Simulation summary

r²SCAN+rVV10 predicts that C$_{13}$H$_{21}$NO$_{2}$ (space group P$\bar{1}$) has an E$_{hull}$ of 86 meV atom⁻¹, an E$_{coh}$ per atom of 4.57 eV atom⁻¹ and a density of 1.24 g/cm3.

HSE06 with spin–orbit coupling predicts that YN (space group P63/mmc) has a 900 K conductivity-to-relaxation-time ratio (undoped) of 0.00016 ×10¹⁸ per Ω m s.

r²SCAN with HSE06 band edges gives TaN on AlP(001) (remark: this method failed a lab check: a barrier's change between two contacts on one III–V crystal; this method failed a lab check: a barrier's change between two nitrides or other such compounds on Si or Ge) an electron barrier height of 1.06 eV and a hole barrier height of 1.20 eV.

HSE06 hybrid DFT predicts that olivine-type Mg$_{2}$S$_{4}$Sn has a theoretical band-gap energy of 3.24 eV. When it is measured, the band gap is 2.05 eV (orthorhombic, approximate).

r2SCAN meta-GGA predicts that AsAu$_{4}$Ca$_{4}$P$_{3}$ (space group Fmm2) has a heat of formation of -0.98 eV atom⁻¹.

MS-PBEl predicts that BaCa2P2 (space group P-3m1) (-1.5% uniaxial strain along [11-20]) has a strain energy per atom of 1.291 meV atom⁻¹ and a uniaxial stress (tension positive) of -0.838 GPa.

r2SCAN meta-GGA predicts that Nb$_{7}$Ta$_{2}$Ti$_{3}$ (space group Immm) has a single-crystal elastic constant C44 of 43.0 GPa, a single-crystal elastic constant C55 of 18.6 GPa and a single-crystal elastic constant C66 of 46.9 GPa.

HSE06 hybrid DFT predicts that N on O's site in Lu2Si2O7 (space group C2/m) (site 2c at 0 0 0.5) has a zero-phonon transition energy for electron capture by the q = 0 defect of 3.67 eV, a lattice relaxation energy for electron capture by the 0 charge state of 1.33 eV, a mean phonon energy ħω for electron capture at q = 0 of 86 meV, a lower limit of the Huang-Rhys parameter for electron capture at q = 0 of 15.5, a classical electron capture barrier ΔE$_{b}$ (initial charge 0) of 1.03 eV and a photoluminescence peak energy for radiative recombination of a conduction-band electron with the defect in charge state 0 of 2.34 eV.

r²SCAN shifted to the HSE06 gap with spin–orbit coupling predicts that Cl$_{6}$RbTl$_{2}$Y (space group R3) has a n(0) of 1.80, an optical permittivity ε$_{opt}$ of 3.24, a real part of the complex refractive index at 589 nm of 1.84, a Δn(λ → ∞) of 0.031, an optical birefringence at 589 nm of 0.035 and an Abbe value of 26.

PBEsol+U predicts that O$_{6}$PbSr$_{2}$Ti (space group C2/m) has a theoretical band-gap energy of 1.85 eV.

r²SCAN shifted to the HSE06 gap gives CdCuCsO2 (space group P2/c) a n(0) of 2.01, an optical permittivity ε$_{opt}$ of 4.02, a real part of the complex refractive index at 589 nm of 2.09, a Δn(λ → ∞) of 0.147, an optical birefringence at 589 nm of 0.185 and an Abbe value of 15.

r²SCAN with HSE06 band edges gives Cr on Dy's site in Dy2O3 (space group Ia-3) (site 8a at 0 0 0) (remark: 4f levels left out) an acceptor ionization energy (0/-) of 4.63 eV, a (0/-) defect level below the bottom of the conduction band of 0.86 eV, a (-/2-) defect level above the top of the valence band of 5.45 eV and a (-/2-) defect level below the bottom of the conduction band of 0.04 eV.